Calculated properties

r²SCAN predicts that matteuccite (NaHSO4·H2O) has a max. phonon frequency of 3632 cm^-1, a highest long-wavelength LO phonon frequency ωLO of 3632 cm^-1, an arithmetic mean of the phonon frequencies of 827 cm^-1, a Debye temperature θD from the average phonon frequency of 1586 K, a largest gap in the phonon spectrum of 1308 cm^-1 and an E_ZPE of 153.8 meV/atom.
r2SCAN+rVV10 gives YPaS4 (space group C2/m, no. 12) a max. phonon frequency of 354 cm^-1, a highest long-wavelength LO phonon frequency ωLO of 354 cm^-1, an arithmetic mean of the phonon frequencies of 197 cm^-1, a Debye temperature θD from the average phonon frequency of 378 K, a largest gap in the phonon spectrum of 24 cm^-1 and an E_ZPE of 36.6 meV/atom.
r²SCAN gives Mn2ZrS4 (space group P4_122, no. 91) a max. phonon frequency of 378 cm^-1, a highest long-wavelength LO phonon frequency ωLO of 377 cm^-1, an arithmetic mean of the phonon frequencies of 197 cm^-1, a Debye temperature θD from the average phonon frequency of 377 K, a largest gap in the phonon spectrum of 0 cm^-1 and an E_ZPE of 36.6 meV/atom.
r²SCAN gives USi3 (space group Pm-3m) a max. phonon frequency of 333 cm^-1, an arithmetic mean of the phonon frequencies of 219 cm^-1, a Debye temperature θD from the average phonon frequency of 420 K, a largest gap in the phonon spectrum of 99 cm^-1, an E_ZPE of 40.8 meV/atom and a gravimetric heat capacity at constant volume (298 K) of 0.279 J/(g K).
r2SCAN+rVV10 predicts that CuCd2GaSe4 (space group I-42m, no. 121) has a max. phonon frequency of 250 cm^-1, a highest long-wavelength LO phonon frequency ωLO of 250 cm^-1, an arithmetic mean of the phonon frequencies of 139 cm^-1, a Debye temperature θD from the average phonon frequency of 267 K, a largest gap in the phonon spectrum of 12 cm^-1 and an E_ZPE of 25.9 meV/atom.
r²SCAN predicts that Ba4PaRu3O12 (space group Cm, no. 8) (remark: has imaginary modes; may be too low, without LO-TO splitting) has a max. phonon frequency of 776 cm^-1.
r²SCAN predicts that B6P (space group R-3m) has a max. phonon frequency of 1067 cm^-1, an arithmetic mean of the phonon frequencies of 688 cm^-1, a Debye temperature θD from the average phonon frequency of 1319 K, a largest gap in the phonon spectrum of 29 cm^-1, an E_ZPE of 127.9 meV/atom and a gravimetric heat capacity at constant volume (298 K) of 0.830 J/(g K). Experiment gives it a Debye temperature of 1160 K (boron carbide type, from elastic constants, sound velocities).
r²SCAN predicts that ζ-V2O5 (space group C2/m, no. 12) has a max. phonon frequency of 1137 cm^-1, a highest long-wavelength LO phonon frequency ωLO of 1132 cm^-1, an arithmetic mean of the phonon frequencies of 421 cm^-1, a Debye temperature θD from the average phonon frequency of 808 K, a largest gap in the phonon spectrum of 131 cm^-1 and an E_ZPE of 78.4 meV/atom.
r2SCAN+U gives Ga2V3O8 (space group C2/c, no. 15) a max. phonon frequency of 779 cm^-1, a highest long-wavelength LO phonon frequency ωLO of 771 cm^-1, an arithmetic mean of the phonon frequencies of 396 cm^-1, a Debye temperature θD from the average phonon frequency of 761 K, a largest gap in the phonon spectrum of 0 cm^-1 and an E_ZPE of 73.7 meV/atom.
r2SCAN+U predicts that calcite-type MnCO3 has a max. phonon frequency of 1554 cm^-1, a highest long-wavelength LO phonon frequency ωLO of 1554 cm^-1, an arithmetic mean of the phonon frequencies of 550 cm^-1, a Debye temperature θD from the average phonon frequency of 1054 K, a largest gap in the phonon spectrum of 320 cm^-1 and an E_ZPE of 102.2 meV/atom.
r2SCAN+rVV10 gives WMoSe2S2 (space group P-3m1, no. 164) a max. phonon frequency of 431 cm^-1, an arithmetic mean of the phonon frequencies of 244 cm^-1, a Debye temperature θD from the average phonon frequency of 467 K, a largest gap in the phonon spectrum of 37 cm^-1, an E_ZPE of 45.3 meV/atom and a gravimetric heat capacity at constant volume (298 K) of 0.262 J/(g K).
r2SCAN+rVV10 gives Ca3Se2S (space group P-3m1, no. 164) a max. phonon frequency of 318 cm^-1, a highest long-wavelength LO phonon frequency ωLO of 318 cm^-1, an arithmetic mean of the phonon frequencies of 171 cm^-1, a Debye temperature θD from the average phonon frequency of 328 K, a largest gap in the phonon spectrum of 0 cm^-1 and an E_ZPE of 31.8 meV/atom.
r²SCAN predicts that Ag2VO2(AsO4) (space group P-1, no. 2) has a max. phonon frequency of 970 cm^-1, a highest long-wavelength LO phonon frequency ωLO of 967 cm^-1, an arithmetic mean of the phonon frequencies of 350 cm^-1, a Debye temperature θD from the average phonon frequency of 672 K, a largest gap in the phonon spectrum of 167 cm^-1 and an E_ZPE of 65.1 meV/atom.
r²SCAN predicts that PdGaCrO6 (space group P4_2nm, no. 102) (remark: may be too low, without LO-TO splitting) has a max. phonon frequency of 753 cm^-1.
r2SCAN+U gives SrVO3 (space group I4/mcm, no. 140) (remark: may be too low, without LO-TO splitting) a max. phonon frequency of 761 cm^-1.
r2SCAN+U predicts that Tl2Mn2O7 (space group Fd-3m, no. 227) (remark: may be too low, without LO-TO splitting) has a max. phonon frequency of 725 cm^-1.
r²SCAN predicts that BaVN2 (space group Cmce, no. 64) has a max. phonon frequency of 844 cm^-1, an arithmetic mean of the phonon frequencies of 337 cm^-1, a Debye temperature θD from the average phonon frequency of 647 K, a largest gap in the phonon spectrum of 88 cm^-1, an E_ZPE of 62.7 meV/atom and a gravimetric heat capacity at constant volume (298 K) of 0.358 J/(g K).
r2SCAN+rVV10 predicts that MgCdGe2As4 (space group I-4) has a max. phonon frequency of 314 cm^-1, a highest long-wavelength LO phonon frequency ωLO of 314 cm^-1, an arithmetic mean of the phonon frequencies of 176 cm^-1, a Debye temperature θD from the average phonon frequency of 337 K, a largest gap in the phonon spectrum of 29 cm^-1 and an E_ZPE of 32.7 meV/atom.
r²SCAN predicts that K3Rh(C2O4)2Cl2·4H2O (space group C2/m) has a max. phonon frequency of 3730 cm^-1, a highest long-wavelength LO phonon frequency ωLO of 3730 cm^-1, an arithmetic mean of the phonon frequencies of 781 cm^-1, a Debye temperature θD from the average phonon frequency of 1498 K, a largest gap in the phonon spectrum of 1852 cm^-1 and an E_ZPE of 145.2 meV/atom.
r2SCAN+U gives BaNiTeO6 (space group P312) a max. phonon frequency of 706 cm^-1, a highest long-wavelength LO phonon frequency ωLO of 705 cm^-1, an arithmetic mean of the phonon frequencies of 389 cm^-1, a Debye temperature θD from the average phonon frequency of 747 K, a largest gap in the phonon spectrum of 123 cm^-1 and an E_ZPE of 72.4 meV/atom.
r²SCAN gives K2Cu3P4O12F4 (space group P2_1/c, no. 14) a max. phonon frequency of 1201 cm^-1, a highest long-wavelength LO phonon frequency ωLO of 1201 cm^-1, an arithmetic mean of the phonon frequencies of 436 cm^-1, a Debye temperature θD from the average phonon frequency of 837 K, a largest gap in the phonon spectrum of 162 cm^-1 and an E_ZPE of 81.2 meV/atom.
r2SCAN+rVV10 gives Rb2KTl3Cl6 (space group C2/m, no. 12) a max. phonon frequency of 188 cm^-1, a highest long-wavelength LO phonon frequency ωLO of 188 cm^-1, an arithmetic mean of the phonon frequencies of 89 cm^-1, a Debye temperature θD from the average phonon frequency of 172 K, a largest gap in the phonon spectrum of 0 cm^-1 and an E_ZPE of 16.6 meV/atom.
r²SCAN predicts that La2Te4O11 (space group C2/c, no. 15) has a max. phonon frequency of 813 cm^-1, a highest long-wavelength LO phonon frequency ωLO of 813 cm^-1, an arithmetic mean of the phonon frequencies of 313 cm^-1, a Debye temperature θD from the average phonon frequency of 600 K, a largest gap in the phonon spectrum of 142 cm^-1 and an E_ZPE of 58.1 meV/atom.
r2SCAN+U predicts that K2CoF4 (space group C2/m, no. 12) (remark: may be too low, without LO-TO splitting) has a max. phonon frequency of 530 cm^-1.